According to rVV10, HfSnSe₂Te₂ (P2/m) has a cell volume V of 183.6 Å³ and a number of atoms in the cell of 6.